Within r2SCAN, monoclinic intermetallic MgCu₂Au₈ (space group C2/m, monoclinic) is found to have a resistivity × MFP, worst axis of 11.3 ×10⁻¹⁶ Ω m². Within r2SCAN, Sc5Co4Ni (space group P4/mmm) is found to have a DOS at E_F of 0.37 per eV per atom.